Mo3W2Ru in P4/mmm was studied in GGA-PBEsol, where its conventional cell volume equals 91.28 Å³, its number of formula units Z equals 1 and its volume per atom equals 15.21 Å³.